r2SCAN + SOC run on HfRuI6 [P-31m] finished: valence-band spin splitting Δv = 0.00 meV, spin-splitting parameter α of the valence band = 0.00 eV Å, conduction-band spin splitting = 0.00 meV, conduction band spin splitting parameter αc = 0.00 eV Å
DFT (r2SCAN) run on Y2(CN2)3 [R-3c] finished: rms atomic displacement of yttrium per Cartesian direction at 0 K = 0.039 Å, rms atomic displacement of carbon per Cartesian direction at 0 K = 0.060 Å, rms atomic displacement of nitrogen per Cartesian direction at 0 K = 0.068 Å
DFT (r2SCAN) run on NiZn8 [I4/mmm] finished: σ_abs/V for a small spherical nanoparticle in water at λ = 400–700 nm = 12 μm²/μm³, σ_abs/V for a small spherical nanoparticle in water at λ = 700–1350 nm = 2.4 μm²/μm³
DFT (r2SCAN) run on cubic Co2AlSi [Fm-3m, no. 225] finished: largest atomic magnetic moment = 0.74 μB, magnetization = 0.33 T, spin polarization ratio at the Fermi energy (absolute value) = 56 %, energy change from FM to the most stable non-FM ordering = 59 meV per magnetic atom
r2SCAN+rVV10 run on orthorhombic Ba2CdS3 [Pnma, no. 62] finished: electron DOS mass mde = 0.57 m0, effective conduction band density of states (300 K) = 1.1e+19 cm⁻³, energy separation between the two lowest conduction bands = 0.03 eV, hole mass = 1.4 m0, hole density-of-states effective mass = 1.7 m0, Nv at 300 K = 5.7e+19 cm⁻³
r2SCAN+rVV10 run on Ba2GeP2 [P21/c] finished: mean atomic volume = 29.4 Å^3/atom
DFT (r2SCAN) run on orthorhombic La3HfN4 [Cmmm, no. 65] finished: σ_abs/V for a small spherical nanoparticle in water at λ = 400–700 nm = 10 μm²/μm³, σ_abs/V for a small spherical nanoparticle in water at λ = 700–1350 nm = 20 μm²/μm³
DFT (r2SCAN) run on Sr2CoAsN [P4/mmm] finished: absolute value of eQV_zz/h at the cobalt nucleus = 72.2 MHz, highest NQR transition frequency for Co = 15.5 MHz, main component Vzz of the EFG tensor at As = 18.3 ×10²¹ V/m², EFG asymmetry parameter η at the As site = 0.00, absolute value of eQV_zz/h at the arsenic nucleus = 138 MHz, highest NQR transition frequency for As = 68.8 MHz